Calculated properties

Rb3ClF2 in Immm by r2SCAN => non-SOC r2SCAN band gap 5.64 eV